Simulation summary

AmAgZnP<sub>2</sub> (P3m1, #156) was studied in r2SCAN, where its nearest-neighbour bond length d(Ag–P) equals 2.52 Å, its nearest-neighbour bond length d(Zn–P) equals 2.52 Å and its nearest-neighbour bond length d(Am–P) equals 2.86 Å.
C<sub>18</sub>H<sub>12</sub>MnNO<sub>7</sub> (P-1, #2) was studied in r²SCAN+rVV10, where its nearest-neighbour bond length d(H–C) equals 1.08 Å, its nearest-neighbour bond length d(C–O) equals 1.14 Å, its nearest-neighbour bond length d(N–C) equals 1.34 Å, its distance between nearest carbon atoms equals 1.38 Å and its nearest-neighbour bond length d(Mn–C) equals 1.79 Å.
Ca<sub>5</sub>Mg<sub>4</sub>Ga (P4/mmm, #123) was studied in r2SCAN, where its nearest-neighbour bond length d(Ca–Ga) equals 3.22 Å and its nearest-neighbour bond length d(Ca–Mg) equals 3.41 Å.
Within r²SCAN+U+rVV10, MoO(OH) (P2<sub>1</sub>/m, #11) is found to have a nearest-neighbour bond length d(O–H) of 1.04 Å and a nearest-neighbour bond length d(Mo–O) of 2.11 Å.
K<sub>2</sub>NaSnAs<sub>2</sub> (Ibam, #72) was studied in r²SCAN+rVV10, where its nearest-neighbour bond length d(Sn–As) equals 2.81 Å, its nearest-neighbour bond length d(Na–As) equals 2.98 Å and its nearest-neighbour bond length d(K–As) equals 3.37 Å.
Within r²SCAN+rVV10, BiSn<sub>2</sub>Te<sub>4</sub> (Fdd2, #43) is found to have a nearest-neighbour bond length d(Sn–Te) of 2.99 Å and a nearest-neighbour bond length d(Bi–Te) of 3.02 Å.
Tl<sub>3</sub>GaTh<sub>2</sub>Te<sub>6</sub> (C2/m, #12) was studied in r²SCAN+rVV10, where its nearest-neighbour bond length d(Th–Te) equals 2.98 Å, its nearest-neighbour bond length d(Ga–Te) equals 3.19 Å and its nearest-neighbour bond length d(Tl–Te) equals 3.36 Å.
Within r2SCAN, Pd<sub>9</sub>In<sub>2</sub>Te (P4/mmm, #123) is found to have a nearest-neighbour bond length d(Pd–In) of 2.81 Å, a distance between nearest palladium atoms of 2.82 Å and a nearest-neighbour bond length d(Pd–Te) of 2.83 Å.
Within r2SCAN, Ca4CuAg3 (Pmm2) is found to have a nearest-neighbour bond length d(Cu–Ag) of 2.68 Å, a distance between nearest silver atoms of 2.81 Å, a nearest-neighbour bond length d(Ca–Cu) of 3.05 Å and a nearest-neighbour bond length d(Ca–Ag) of 3.07 Å.
Within r2SCAN, SrRhPtGe<sub>2</sub> (P4/nmm, #129) is found to have a nearest-neighbour bond length d(Rh–Ge) of 2.49 Å, a nearest-neighbour bond length d(Pt–Ge) of 2.53 Å and a nearest-neighbour bond length d(Sr–Pt) of 3.29 Å.
Na<sub>2</sub>NpO<sub>3</sub> (C2/m, #12) was studied in r2SCAN, where its nearest-neighbour bond length d(Np–O) equals 2.25 Å and its nearest-neighbour bond length d(Na–O) equals 2.38 Å.
Within r2SCAN, CaNi<sub>5</sub>Al<sub>7</sub> (Imm2, #44) is found to have a nearest-neighbour bond length d(Ni–Al) of 2.42 Å and a nearest-neighbour bond length d(Ca–Al) of 2.83 Å.
C<sub>4</sub>H<sub>5</sub>NO<sub>3</sub> (P2<sub>1</sub>2<sub>1</sub>2<sub>1</sub>, #19) was studied in r²SCAN+rVV10, where its nearest-neighbour bond length d(H–O) equals 1.01 Å, its nearest-neighbour bond length d(C–H) equals 1.09 Å, its nearest-neighbour bond length d(C–O) equals 1.21 Å and its nearest-neighbour bond length d(O–N) equals 1.36 Å.
fergusonite yttrium niobate (C2/c, #15) was studied in r2SCAN, where its nearest-neighbour bond length d(Nb–O) equals 1.85 Å and its nearest-neighbour bond length d(Y–O) equals 2.31 Å.
Within r²SCAN+rVV10, AgAuAl2Te4 (I-42m) is found to have a nearest-neighbour bond length d(Al–Te) of 2.65 Å, a nearest-neighbour bond length d(Au–Te) of 2.72 Å and a nearest-neighbour bond length d(Ag–Te) of 2.75 Å.
Within r²SCAN+rVV10, Cs<sub>2</sub>KCu<sub>2</sub>Br<sub>7</sub> (I4/mmm, #139) is found to have a nearest-neighbour bond length d(Cu–Br) of 2.52 Å, a nearest-neighbour bond length d(K–Br) of 3.50 Å and a nearest-neighbour bond length d(Cs–Br) of 3.61 Å.
CaPdPtSi2 (I-4m2) was studied in r2SCAN, where its distance between nearest silicon atoms equals 2.41 Å, its nearest-neighbour bond length d(Pd–Si) equals 2.45 Å, its nearest-neighbour bond length d(Pt–Si) equals 2.45 Å and its nearest-neighbour bond length d(Ca–Si) equals 3.20 Å.
MnPd<sub>14</sub>In (P4/mmm, #123) was studied in r2SCAN, where its nearest-neighbour bond length d(Mn–Pd) equals 2.76 Å, its distance between nearest palladium atoms equals 2.76 Å and its nearest-neighbour bond length d(Pd–In) equals 2.78 Å.
Li<sub>4</sub>HfS<sub>4</sub> (C2/m, #12) was studied in r2SCAN, where its nearest-neighbour bond length d(Li–S) equals 2.40 Å and its nearest-neighbour bond length d(Hf–S) equals 2.54 Å.
Within r²SCAN+U+rVV10, MoHC<sub>2</sub>O<sub>3</sub>Cl<sub>6</sub> (P-1, #2) is found to have a nearest-neighbour bond length d(Mo–Cl) of 2.32 Å.
SrPd<sub>4</sub>Zn<sub>8</sub> (I4/mmm, #139) was studied in r2SCAN, where its nearest-neighbour bond length d(Pd–Zn) equals 2.59 Å, its distance between nearest zinc atoms equals 2.63 Å and its nearest-neighbour bond length d(Sr–Zn) equals 3.08 Å.
SrCo<sub>2</sub>Si (R-3m, #166) was studied in r2SCAN, where its nearest-neighbour bond length d(Co–Si) equals 2.36 Å and its nearest-neighbour bond length d(Sr–Co) equals 2.90 Å.
Ag<sub>2</sub>GeS<sub>3</sub> (Cc, #9) was studied in r2SCAN, where its nearest-neighbour bond length d(Ge–S) equals 2.17 Å and its nearest-neighbour bond length d(Ag–S) equals 2.51 Å.
V<sub>4</sub>RuIr<sub>3</sub> (Pmc2<sub>1</sub>, #26) was studied in r2SCAN, where its distance between nearest vanadium atoms equals 2.46 Å, its nearest-neighbour bond length d(V–Ir) equals 2.61 Å and its nearest-neighbour bond length d(V–Ru) equals 2.62 Å.
Bi2SnTe4 (Cmcm) was studied in r²SCAN+rVV10, where its nearest-neighbour bond length d(Sn–Te) equals 2.97 Å and its nearest-neighbour bond length d(Bi–Te) equals 3.06 Å.
CoMn<sub>3</sub>N<sub>4</sub> (I-42m, #121) was studied in r2SCAN, where its nearest-neighbour bond length d(Co–N) equals 1.90 Å and its nearest-neighbour bond length d(Mn–N) equals 1.92 Å.
Cs<sub>3</sub>PrAc<sub>2</sub>O<sub>6</sub> (C2/m, #12) was studied in r2SCAN, where its nearest-neighbour bond length d(Pr–O) equals 2.47 Å, its nearest-neighbour bond length d(Ac–O) equals 2.55 Å and its nearest-neighbour bond length d(Cs–O) equals 3.13 Å.
Sr<sub>2</sub>CuAsN (P2<sub>1</sub>/m, #11) was studied in r2SCAN, where its nearest-neighbour bond length d(Cu–N) equals 1.86 Å, its nearest-neighbour bond length d(Cu–As) equals 2.39 Å and its nearest-neighbour bond length d(Sr–N) equals 2.53 Å.
SrIrO<sub>4</sub> (Pbcm, #57) was studied in r2SCAN, where its nearest-neighbour bond length d(Ir–O) equals 1.86 Å and its nearest-neighbour bond length d(Sr–O) equals 2.49 Å.
Within r2SCAN, Ru<sub>2</sub>Ir (Pnma, #62) is found to have a distance between nearest ruthenium atoms of 2.65 Å and a nearest-neighbour bond length d(Ru–Ir) of 2.66 Å.
Within r²SCAN+U, K<sub>6</sub>Fe<sub>2</sub>O<sub>5</sub> (Cm, #8) is found to have a nearest-neighbour bond length d(Fe–O) of 1.85 Å and a nearest-neighbour bond length d(K–O) of 2.57 Å.
Within r2SCAN, Tl4CdPu3O12 (Im-3m) is found to have a nearest-neighbour bond length d(Pu–O) of 1.93 Å, a nearest-neighbour bond length d(Cd–O) of 2.36 Å and a nearest-neighbour bond length d(Tl–O) of 3.03 Å.